Calculated properties

## Ca2Pt6B (111) (space group No. 225)
the study of adsorption in HSE06 (starting from r2SCAN's structures) results
H adsorption energy (HSE06): -1.037 eV
adsorption energy E_ads of CO calculated with the HSE06 hybrid functional: -2.13 eV
ΔE_ads(H) − ΔE_ads(CO) (HSE06): 1.10 eV

## Hf4CN3 (01-18) (space group No. 166)
the study of adsorption in HSE06 (starting from r2SCAN's structures) results
H adsorption energy (HSE06): -0.61 eV

## alpha-Cr2O3 (01-12)
the study of adsorption in HSE06 (starting from r2SCAN's structures) results
H adsorption energy (HSE06): -0.12 eV